DFT results

| compound | space group | theory | result |
|---|---|---|---|
| U2N2S | P-3m1 | r2SCAN meta-GGA | energy above the hull (EAH) 0.0 meV per atom; cohesive energy of the solid 6.58 eV atom⁻¹; DOS at E_F 0.81 per eV per atom; unrenormalised electronic heat capacity coefficient 9.50 mJ/(mol K²); crystal density 10.49 g/cm^3; E_form (SOC) -1.926 eV atom⁻¹ |
| ScMo | Imma | r2SCAN meta-GGA | energy above the hull (EAH) 67 meV per atom; cohesive energy of the solid 4.76 eV atom⁻¹; DOS at E_F 0.98 per eV per atom; unrenormalised electronic heat capacity coefficient 4.64 mJ/(mol K²); crystal density 6.10 g/cm^3 |
| Ca7Mg6Si14 | P6/mmm | r2SCAN meta-GGA | energy above the hull (EAH) 51 meV per atom; cohesive energy of the solid 3.69 eV atom⁻¹; DOS at E_F 0.14 per eV per atom; unrenormalised electronic heat capacity coefficient 9.2 mJ/(mol K²); crystal density 2.24 g/cm^3 |
| Sr2Mg4Au3Zn | P-4m2 | r2SCAN meta-GGA | energy above the hull (EAH) 67 meV per atom; cohesive energy of the solid 2.72 eV atom⁻¹; DOS at E_F 0.49 per eV per atom; unrenormalised electronic heat capacity coefficient 11.6 mJ/(mol K²); crystal density 6.45 g/cm^3; E_form (SOC) -0.512 eV atom⁻¹ |
| Ti2AuGa | P4/mmm | r2SCAN meta-GGA | energy above the hull (EAH) 20 meV per atom; cohesive energy of the solid 4.39 eV atom⁻¹; DOS at E_F 0.56 per eV per atom; unrenormalised electronic heat capacity coefficient 5.28 mJ/(mol K²); crystal density 9.25 g/cm^3; E_form (SOC) -0.503 eV atom⁻¹ |
| BaPd3Sn2 | P6mm | r2SCAN meta-GGA | energy above the hull (EAH) 42 meV per atom; cohesive energy of the solid 4.13 eV atom⁻¹; DOS at E_F 0.40 per eV per atom; unrenormalised electronic heat capacity coefficient 5.70 mJ/(mol K²); crystal density 8.51 g/cm^3; E_form (SOC) -0.652 eV atom⁻¹ |
| Sc4Ru5Sn | P4/mmm | r2SCAN meta-GGA | energy above the hull (EAH) 45 meV per atom; cohesive energy of the solid 5.60 eV atom⁻¹; DOS at E_F 0.53 per eV per atom; unrenormalised electronic heat capacity coefficient 12.5 mJ/(mol K²); crystal density 8.18 g/cm^3; E_form (SOC) -0.509 eV atom⁻¹ |
| Ca2IrBiN | P4/mmm | r2SCAN meta-GGA | energy above the hull (EAH) 97 meV per atom; cohesive energy of the solid 4.42 eV atom⁻¹; DOS at E_F 0.46 per eV per atom; unrenormalised electronic heat capacity coefficient 5.40 mJ/(mol K²); crystal density 7.52 g/cm^3; E_form (SOC) -0.743 eV atom⁻¹ |
| LaIn | Cmcm | r2SCAN meta-GGA | energy above the hull (EAH) 23 meV per atom; cohesive energy of the solid 3.80 eV atom⁻¹; DOS at E_F 0.86 per eV per atom; unrenormalised electronic heat capacity coefficient 4.08 mJ/(mol K²); crystal density 6.32 g/cm^3 |
| Rh4GeSb3 | Pm | r2SCAN meta-GGA | energy above the hull (EAH) 11 meV per atom; cohesive energy of the solid 4.70 eV atom⁻¹; DOS at E_F 0.38 per eV per atom; unrenormalised electronic heat capacity coefficient 7.20 mJ/(mol K²); crystal density 9.93 g/cm^3; E_form (SOC) -0.528 eV atom⁻¹ |
| CaPdSi | P21/c | r2SCAN meta-GGA | energy above the hull (EAH) 7 meV per atom; cohesive energy of the solid 4.44 eV atom⁻¹; DOS at E_F 0.37 per eV per atom; unrenormalised electronic heat capacity coefficient 2.64 mJ/(mol K²); crystal density 4.93 g/cm^3 |
| Sr2MgPt3Sb4 | P-4m2 | r2SCAN meta-GGA | energy above the hull (EAH) 73 meV per atom; cohesive energy of the solid 4.10 eV atom⁻¹; DOS at E_F 0.26 per eV per atom; unrenormalised electronic heat capacity coefficient 6.1 mJ/(mol K²); crystal density 8.77 g/cm^3; E_form (SOC) -0.826 eV atom⁻¹ |
| Rh7Zn5B3 | Pmma | r2SCAN meta-GGA | energy above the hull (EAH) 0.0 meV per atom; cohesive energy of the solid 4.75 eV atom⁻¹; DOS at E_F 0.29 per eV per atom; unrenormalised electronic heat capacity coefficient 10.2 mJ/(mol K²); crystal density 9.85 g/cm^3 |
| Ba2IrN | I-42d | r²SCAN+rVV10 | energy above the hull (EAH) 29 meV per atom; cohesive energy of the solid 4.79 eV atom⁻¹; DOS at E_F 0.57 per eV per atom; unrenormalised electronic heat capacity coefficient 5.36 mJ/(mol K²); crystal density 6.65 g/cm^3; E_form (SOC) -0.572 eV atom⁻¹ |
| Cu7Zn | Fm-3m | r2SCAN meta-GGA | energy above the hull (EAH) 1 meV per atom; cohesive energy of the solid 3.63 eV atom⁻¹; DOS at E_F 0.30 per eV per atom; unrenormalised electronic heat capacity coefficient 5.60 mJ/(mol K²); crystal density 9.07 g/cm^3 |
| CaLaZn2Si2 | P-3m1 | r2SCAN meta-GGA | energy above the hull (EAH) 0.0 meV per atom; cohesive energy of the solid 3.68 eV atom⁻¹; DOS at E_F 0.41 per eV per atom; unrenormalised electronic heat capacity coefficient 5.76 mJ/(mol K²); crystal density 4.64 g/cm^3 |
| SrLaAu2 | P4/mmm | r2SCAN meta-GGA | energy above the hull (EAH) 39 meV per atom; cohesive energy of the solid 3.96 eV atom⁻¹; DOS at E_F 0.78 per eV per atom; unrenormalised electronic heat capacity coefficient 7.32 mJ/(mol K²); crystal density 9.36 g/cm^3; E_form (SOC) -0.831 eV atom⁻¹ |
| La3Ni4Sn4 | Immm | r2SCAN meta-GGA | energy above the hull (EAH) 34 meV per atom; cohesive energy of the solid 4.53 eV atom⁻¹; DOS at E_F 0.74 per eV per atom; unrenormalised electronic heat capacity coefficient 19.2 mJ/(mol K²); crystal density 7.47 g/cm^3; E_form (SOC) -0.587 eV atom⁻¹ |
| CoNiSb4 | P2/m | r2SCAN meta-GGA | energy above the hull (EAH) 33 meV per atom; cohesive energy of the solid 3.41 eV atom⁻¹; DOS at E_F 0.26 per eV per atom; unrenormalised electronic heat capacity coefficient 3.72 mJ/(mol K²); crystal density 8.09 g/cm^3; E_form (SOC) -0.144 eV atom⁻¹ |
| CuGaGe | F-43m | r2SCAN meta-GGA | energy above the hull (EAH) 104 meV per atom; cohesive energy of the solid 3.51 eV atom⁻¹; DOS at E_F 0.29 per eV per atom; unrenormalised electronic heat capacity coefficient 2.07 mJ/(mol K²); crystal density 7.00 g/cm^3 |
| Ca2Mg2Cu | Ibam | r2SCAN meta-GGA | energy above the hull (EAH) 62 meV per atom; cohesive energy of the solid 2.36 eV atom⁻¹; DOS at E_F 0.64 per eV per atom; unrenormalised electronic heat capacity coefficient 7.60 mJ/(mol K²); crystal density 2.39 g/cm^3 |
| Ca5AuZn2 | I4/mcm | r2SCAN meta-GGA | energy above the hull (EAH) 14 meV per atom; cohesive energy of the solid 2.46 eV atom⁻¹; DOS at E_F 0.81 per eV per atom; unrenormalised electronic heat capacity coefficient 15.20 mJ/(mol K²); crystal density 3.85 g/cm^3; E_form (SOC) -0.367 eV atom⁻¹ |
| Fe2Co | P-1 | r2SCAN meta-GGA | energy above the hull (EAH) 51 meV per atom; cohesive energy of the solid 4.80 eV atom⁻¹; DOS at E_F 0.36 per eV per atom; unrenormalised electronic heat capacity coefficient 2.52 mJ/(mol K²); crystal density 8.26 g/cm^3 |
| Cs4Au7Sn2 | R-3m | r2SCAN meta-GGA | energy above the hull (EAH) 0.0 meV per atom; cohesive energy of the solid 2.98 eV atom⁻¹; DOS at E_F 0.24 per eV per atom; unrenormalised electronic heat capacity coefficient 7.3 mJ/(mol K²); crystal density 8.69 g/cm^3; E_form (SOC) -0.410 eV atom⁻¹ |
| HgIn4As4Se | R3m | r²SCAN+rVV10 | energy above the hull (EAH) 10 meV per atom; cohesive energy of the solid 2.97 eV atom⁻¹; DOS at E_F 0.001 per eV per atom; unrenormalised electronic heat capacity coefficient 0.03 mJ/(mol K²); crystal density 6.09 g/cm^3; E_form (SOC) -0.348 eV atom⁻¹ |
| RhNb4S8 | P63/mmc | r2SCAN meta-GGA | energy above the hull (EAH) 0.0 meV per atom; cohesive energy of the solid 5.43 eV atom⁻¹; DOS at E_F 0.33 per eV per atom; unrenormalised electronic heat capacity coefficient 10.1 mJ/(mol K²); crystal density 5.23 g/cm^3 |
| CoRu2Ir9 | P4/mmm | r2SCAN meta-GGA | energy above the hull (EAH) 9 meV per atom; cohesive energy of the solid 6.81 eV atom⁻¹; DOS at E_F 0.71 per eV per atom; unrenormalised electronic heat capacity coefficient 20.0 mJ/(mol K²); crystal density 19.87 g/cm^3; E_form (SOC) -0.034 eV atom⁻¹ |
| CuTiSn2Se5 | Cmc21 | r²SCAN+rVV10 | energy above the hull (EAH) 61 meV per atom; cohesive energy of the solid 3.93 eV atom⁻¹; DOS at E_F 0.20 per eV per atom; unrenormalised electronic heat capacity coefficient 4.14 mJ/(mol K²); crystal density 5.91 g/cm^3; E_form (SOC) -0.646 eV atom⁻¹ |
| CaY3Mg2 | P4/mmm | r2SCAN meta-GGA | energy above the hull (EAH) 52 meV per atom; cohesive energy of the solid 3.00 eV atom⁻¹; DOS at E_F 1.08 per eV per atom; unrenormalised electronic heat capacity coefficient 15.30 mJ/(mol K²); crystal density 3.17 g/cm^3 |
| Mo2Pd4Pt3 | P-1 | r2SCAN meta-GGA | energy above the hull (EAH) 62 meV per atom; cohesive energy of the solid 5.14 eV atom⁻¹; DOS at E_F 0.71 per eV per atom; unrenormalised electronic heat capacity coefficient 15.03 mJ/(mol K²); crystal density 14.79 g/cm^3; E_form (SOC) -0.170 eV atom⁻¹ |
| CuPtO3 | Cmmm | r2SCAN meta-GGA | energy above the hull (EAH) 2 meV per atom; cohesive energy of the solid 4.30 eV atom⁻¹; DOS at E_F 0.06 per eV per atom; unrenormalised electronic heat capacity coefficient 0.65 mJ/(mol K²); crystal density 9.45 g/cm^3; E_form (SOC) -0.698 eV atom⁻¹ |
| SrNi2Al3 | Cmcm | r2SCAN meta-GGA | energy above the hull (EAH) 15 meV per atom; cohesive energy of the solid 4.17 eV atom⁻¹; DOS at E_F 0.44 per eV per atom; unrenormalised electronic heat capacity coefficient 6.18 mJ/(mol K²); crystal density 4.58 g/cm^3 |